First-principles data

With r2SCAN+rVV10, we obtain for Ba4As2Se (Fd-3m) a phonon free energy F_ph(50 K) of 15 meV per atom, a phonon free energy F_ph(100 K) of 7 meV per atom, a phonon free energy F_ph(200 K) of -26 meV per atom, a phonon free energy F_ph(298 K) of -70 meV per atom, a phonon free energy F_ph(600 K) of -250 meV per atom and a phonon free energy F_ph(1000 K) of -550 meV per atom. Calculations on Sn2Ba3 (P4_32_12) with r2SCAN yield a phonon free energy F_ph(50 K) of 12 meV per atom, a phonon free energy F_ph(100 K) of 2 meV per atom, a phonon free energy F_ph(200 K) of -34 meV per atom, a phonon free energy F_ph(298 K) of -82 meV per atom, a phonon free energy F_ph(600 K) of -273 meV per atom and a phonon free energy F_ph(1000 K) of -588 meV per atom. Calculations on SnZnSbAs (R3m) with r2SCAN+rVV10 yield a phonon free energy F_ph(50 K) of 24 meV per atom, a phonon free energy F_ph(100 K) of 18 meV per atom, a phonon free energy F_ph(298 K) of -43 meV per atom, a phonon free energy F_ph(600 K) of -197 meV per atom and a phonon free energy F_ph(1000 K) of -462 meV per atom. Calculations on Mn2As (P4/nmm) with r2SCAN yield a phonon free energy F_ph(50 K) of 29 meV per atom, a phonon free energy F_ph(100 K) of 25 meV per atom, a phonon free energy F_ph(200 K) of 6 meV per atom, a phonon free energy F_ph(298 K) of -24 meV per atom, a phonon free energy F_ph(600 K) of -160 meV per atom and a phonon free energy F_ph(1000 K) of -400 meV per atom. Calculations on Ag2MnB2O6 (R-3) with r2SCAN+U yield a phonon free energy F_ph(50 K) of 88 meV per atom, a phonon free energy F_ph(100 K) of 86 meV per atom, a phonon free energy F_ph(200 K) of 76 meV per atom, a phonon free energy F_ph(298 K) of 60 meV per atom, a phonon free energy F_ph(600 K) of -22 meV per atom and a phonon free energy F_ph(1000 K) of -182 meV per atom. Calculations on Ga4InCuTe8 (P-42m) with r2SCAN+rVV10 yield a phonon free energy F_ph(50 K) of 22 meV per atom, a phonon free energy F_ph(100 K) of 15 meV per atom, a phonon free energy F_ph(200 K) of -12 meV per atom, a phonon free energy F_ph(298 K) of -50 meV per atom, a phonon free energy F_ph(600 K) of -212 meV per atom and a phonon free energy F_ph(1000 K) of -486 meV per atom. With r2SCAN, we obtain for AlNiNd (P-62m) a phonon free energy F_ph(50 K) of 29 meV per atom, a phonon free energy F_ph(100 K) of 24 meV per atom, a phonon free energy F_ph(200 K) of 3 meV per atom, a phonon free energy F_ph(298 K) of -28 meV per atom, a phonon free energy F_ph(600 K) of -169 meV per atom and a phonon free energy F_ph(1000 K) of -414 meV per atom. With r2SCAN, we obtain for AuScSi (P-6m2) a phonon free energy F_ph(50 K) of 36 meV per atom, a phonon free energy F_ph(100 K) of 32 meV per atom, a phonon free energy F_ph(200 K) of 15 meV per atom, a phonon free energy F_ph(298 K) of -13 meV per atom, a phonon free energy F_ph(600 K) of -140 meV per atom and a phonon free energy F_ph(1000 K) of -367 meV per atom. With r2SCAN, we obtain for Y2BaGeN4 (Cmcm) a phonon free energy F_ph(50 K) of 57 meV per atom, a phonon free energy F_ph(100 K) of 55 meV per atom, a phonon free energy F_ph(200 K) of 44 meV per atom, a phonon free energy F_ph(298 K) of 25 meV per atom, a phonon free energy F_ph(600 K) of -72 meV per atom and a phonon free energy F_ph(1000 K) of -257 meV per atom. With r2SCAN+rVV10, we obtain for GdKTe4 (P4/nbm) a phonon free energy F_ph(50 K) of 17 meV per atom, a phonon free energy F_ph(100 K) of 9 meV per atom, a phonon free energy F_ph(200 K) of -22 meV per atom, a phonon free energy F_ph(298 K) of -64 meV per atom, a phonon free energy F_ph(600 K) of -238 meV per atom and a phonon free energy F_ph(1000 K) of -530 meV per atom. Calculations on GaAlO3 (R32) with r2SCAN yield a phonon free energy F_ph(50 K) of 82 meV per atom, a phonon free energy F_ph(100 K) of 82 meV per atom, a phonon free energy F_ph(200 K) of 77 meV per atom, a phonon free energy F_ph(298 K) of 66 meV per atom, a phonon free energy F_ph(600 K) of 1 meV per atom and a phonon free energy F_ph(1000 K) of -139 meV per atom. With r2SCAN+U, we obtain for Fe2Bi5O12 (C2/m) a phonon free energy F_ph(50 K) of 50 meV per atom, a phonon free energy F_ph(100 K) of 47 meV per atom, a phonon free energy F_ph(200 K) of 34 meV per atom, a phonon free energy F_ph(298 K) of 12 meV per atom, a phonon free energy F_ph(600 K) of -95 meV per atom and a phonon free energy F_ph(1000 K) of -294 meV per atom. With r2SCAN, we obtain for full-Heusler AlMnCo2 a phonon free energy F_ph(50 K) of 47 meV per atom, a phonon free energy F_ph(100 K) of 46 meV per atom, a phonon free energy F_ph(200 K) of 36 meV per atom, a phonon free energy F_ph(298 K) of 17 meV per atom, a phonon free energy F_ph(600 K) of -82 meV per atom and a phonon free energy F_ph(1000 K) of -271 meV per atom. With r2SCAN, we obtain for SrHf4P6O24 (R-3) a phonon free energy F_ph(50 K) of 90 meV per atom, a phonon free energy F_ph(100 K) of 88 meV per atom, a phonon free energy F_ph(200 K) of 79 meV per atom, a phonon free energy F_ph(298 K) of 63 meV per atom, a phonon free energy F_ph(600 K) of -16 meV per atom and a phonon free energy F_ph(1000 K) of -173 meV per atom. With r2SCAN, we obtain for OsKF6 (R-3) a phonon free energy F_ph(50 K) of 51 meV per atom, a phonon free energy F_ph(100 K) of 47 meV per atom, a phonon free energy F_ph(200 K) of 30 meV per atom, a phonon free energy F_ph(298 K) of 4 meV per atom, a phonon free energy F_ph(600 K) of -114 meV per atom and a phonon free energy F_ph(1000 K) of -327 meV per atom. Calculations on FeOF3 (P-1) with r2SCAN+U+rVV10 yield a phonon free energy F_ph(50 K) of 56 meV per atom, a phonon free energy F_ph(100 K) of 53 meV per atom, a phonon free energy F_ph(200 K) of 38 meV per atom, a phonon free energy F_ph(298 K) of 15 meV per atom, a phonon free energy F_ph(600 K) of -96 meV per atom and a phonon free energy F_ph(1000 K) of -298 meV per atom.